First-principles data

CuAu-ordered AsGa$_{2}$Sb was studied in GGA-PBE, where its unit cell volume equals 106.9 Å³, its number of atoms in the cell equals 4 and its volume per atom equals 26.73 Å³.
As$_{5}$In$_{6}$Sb (space group #25) was studied in GFN1-xTB (tight binding), where its volume of the unit cell equals 349.6 Å³ and its number of atoms in the cell equals 12.
Au$_{2}$GeHgTe$_{4}$ (space group #121) was studied in r²SCAN, where its cell volume equals 506.9 Å³ and its number of formula units Z equals 2.
Within GGA-PBE, AsPdTe (space group #198) is found to have a unit cell volume (12 atoms) of 262.2 Å³.
Within r2SCAN+rVV10, C$_{15}$H$_{9}$ClN$_{4}$O (space group #2) is found to have a unit-cell volume of 648.6 Å³ and a number of atoms in the cell of 60.
BiS$_{2}$SeY (space group #10) was studied in rVV10, where its unit cell volume equals 274.7 Å³ and its number of atoms in the cell equals 10.
dhcp La (space group #194) was studied in LDA, where its unit cell volume equals 128.8 Å³ and its number of atoms in the cell equals 4.
Co$_{2}$Fe$_{6}$Ni$_{2}$PdPt (space group #8) was studied in EAM (force field), where its unit cell volume (24 atoms) equals 284.3 Å³ and its volume per atom equals 11.85 Å³.
AgInSe$_{2}$ (space group #160) was studied in MACE-MPA-0 (machine-learned potential), where its unit cell volume (hexagonal axes, 12 atoms) equals 350.2 Å³.
Within r2SCAN+rVV10, CdCl$_{2}$F$_{4}$Pb$_{2}$ (space group #139) is found to have a unit cell volume (18 atoms) of 316.3 Å³.
Within vdW-DF3-opt2, karrooite (MgO$_{5}$Ti$_{2}$) is found to have a cell volume (32 atoms) of 365.1 Å³.
V2Se (space group P4/nmm) was studied in rev-vdW-DF2, where its cell volume equals 94.33 Å³ and its number of formula units Z equals 2.